Simulation summary

[LDA] triclinic BiTe2Br4 [P-1]: cell volume = 466.0 Å³, number of formula units Z = 2, volume per atom = 33.29 Å³